First-principles data

At the HSE06 hybrid DFT level, LiTiPtGa (P6₃mc, hexagonal) shows a D_calc of 8.62 g/cm³ and a ΔE vs. competing phases of 252 meV atom⁻¹. According to HSE06 with spin–orbit coupling, free carriers (electrons) in cubic SrF₂ (Fm3̄m, cubic) has a maximum S²σ/τ at 300 K of 3.0 ×10¹⁰ W/(m K² s), a maximum S²σ/τ at 600 K of 8.4 ×10¹⁰ W/(m K² s) and a maximum S²σ/τ at 900 K of 15 ×10¹⁰ W/(m K² s). According to HSE06 hybrid DFT, BaAgBiSeS₂ (Pm, monoclinic) has an enthalpy of formation of -0.97 eV atom⁻¹. According to r2SCAN+U, burnsite (KCu₇CdO₂(SeO₃)₂Cl₉) has a shortest O–Se bond length of 1.70 Å, a shortest Cu–O bond length of 1.90 Å, a shortest Cu–Cl bond length of 2.43 Å, a shortest Cd–Cl bond length of 2.63 Å and a shortest K–Cl bond length of 3.16 Å. At the r2SCAN+U+rVV10 level, CsCuCl₂F (I4/mmm, tetragonal) shows a distance to the convex hull of 66 meV atom⁻¹ and a D_calc of 4.09 g/cm³. According to r2SCAN meta-GGA, MnCoGe (P63mc) has a compression modulus of 131 GPa. According to PET-OMat-S+D3(BJ) (machine-learned potential), C24H16F4I2N2 (P-1) (+2.4% uniaxial strain along [010], other dimensions held) has a strain energy per atom of 0.412 meV atom⁻¹ and a σ_uniaxial (tensile > 0) of 0.377 GPa. At the PET-MAD level, the (221) surface plane of Fe₃Ir₅ (Cmmm, orthorhombic) shows an E_ads(H₂, molecular) (MLIP energies and geometries) of -0.65 eV.